DFT results

* Ca₂Pd₃Si (R3̄m, rhombohedral), (112̄0) biaxial strain, ε = +2%: HISS (remark: without LO-TO splitting) highest phonon wavenumber at q = 0 (without LO–TO splitting) 239 1/cm
* Ca₂Au₆Ge₃ (P6̄2m, hexagonal): r2SCAN plasma energy ħω_p 3.77 eV, square root of the mean-square Fermi velocity 5.42 ×10⁵ m/s, product of resistivity and mean free path 21.8 ×10⁻¹⁶ Ω m², smallest principal plasma frequency 2.94 eV, maximum plasma frequency 5.04 eV, ρλ product along the best axis 13.4 ×10⁻¹⁶ Ω m²